Within MACE-MPA-0 (machine-learned potential), YSbO3 in #160 is found to have a cell volume V (hexagonal axes) of 275.6 Å³ and a number of formula units Z of 3.

MoAg in #221 was studied in r2SCAN, where its cell volume V (2 atoms) equals 32.76 Å³.

SrLaO2I in Cmcm was studied in r²SCAN+rVV10, where its cell volume V equals 479.2 Å³, its number of atoms in the cell equals 20 and its volume per atom equals 23.96 Å³.

Within r2SCAN, HfTiNbVO8 in Cm is found to have a cell volume V (24 atoms) of 299.6 Å³.